DFT results

Q: What does r2SCAN give for CsLuO<sub>2</sub> [P6<sub>3</sub>/mmc, #194]?
A: The volume of the unit cell (8 atoms) is 141.2 Å³.

Task: estimate the r2SCAN result for Ga<sub>4</sub>NP<sub>2</sub>As [Pm, #6].
Answer: unit cell volume 146.4 Å³ and number of atoms in the cell 8

Task: estimate the LDA result for Nb5Ge3 [I4/mcm].
Answer: conventional cell volume 511.4 Å³ and number of formula units Z 4

Q: What does PET-OMat-S (machine-learned potential) give for Fe<sub>2</sub>As<sub>2</sub>TeSe [P-1, #2]?
A: The unit cell volume (12 atoms) is 205.4 Å³.